{"formula": "Sc4Ag4AlIn3", "sg": "Imm2", "xc": "r²SCAN", "Al–neighbour distance averaged over the 3 closest atoms [Å]": 2.635}